DFT results

Ga2TaSe5 in Pc, #7
functional: r2SCAN+rVV10
unit-cell volume (Z = 4): 811.2 Å³

Mg2ZnMoO6 in R3, #146
functional: r2SCANh
volume of the conventional unit cell (hexagonal axes): 311.4 Å³
number of atoms in the cell: 30

MgHgAs4 in C2, #5
functional: DFT-r2SCAN
cell volume V (12 atoms): 301.8 Å³
volume per atom: 25.15 Å³

4H-GeC
functional: DFT-PBEsol
cell volume (8 atoms): 94.93 Å³

In2Ga2SSe5 in P-3m1, #164
functional: r2SCAN+D3(BJ)
unit cell volume: 234.7 Å³
number of formula units Z: 1

tausonite (SrTiO3)
functional: DFT-r2SCAN
volume of the conventional unit cell (Z = 1): 59.64 Å³

Sb4SeSTe4 in Pm
functional: PBE+D3(BJ)
conventional cell volume (10 atoms): 295.8 Å³

AlInGa6As8 in I-42m
functional: DFT (LDA)
cell volume V (32 atoms): 728.1 Å³

Ba3Dy2P4S16 in Pbcn, #60
functional: revPBE
cell volume: 2730 Å³
number of atoms in the cell: 100
volume per atom: 27.30 Å³

Sc3InO6 in Cmc2_1, #36
functional: DFT-r2SCAN
unit cell volume (40 atoms): 463.2 Å³

zincblende ZnO
functional: DFT-PBEsol
unit cell volume (8 atoms): 94.76 Å³

Mg4Zn2GeO8 in I4/mmm, #139
functional: r2SCAN+D3(BJ)-ATM
unit cell volume: 296.8 Å³
number of formula units Z: 2